DFT results

[PET-OMat-S (machine-learned potential)] ordered HfZr0.5Ti1.5CN2 (space group Amm2): unit cell volume = 266.2 Å³, number of atoms in the cell = 24
[OFR2] CaGa2As2O7 (space group R32): unit cell volume (hexagonal axes, 36 atoms) = 543.9 Å³
[r2SCAN+rVV10] anti-Th3P4-type Nd4Bi3: unit cell volume (Z = 4) = 895.4 Å³, volume per atom = 31.98 Å³
[GGA-PBE] B82 Ni2In: unit cell volume (6 atoms) = 84.97 Å³
[r²SCAN] Li3Ga14 (space group R3m): unit cell volume (hexagonal axes) = 1009 Å³, number of atoms in the cell = 51, volume per atom = 19.78 Å³
[HSE] AlB4P5 (space group R3m): unit cell volume (hexagonal axes) = 394.5 Å³, number of atoms in the cell = 30
[r²SCAN] CrB-type niobium monoboride (space group Cmcm): unit cell volume = 91.36 Å³, number of atoms in the cell = 8
[r²SCAN] InAl5As4Bi2 (space group P3m1): unit cell volume = 318.9 Å³, number of formula units Z = 1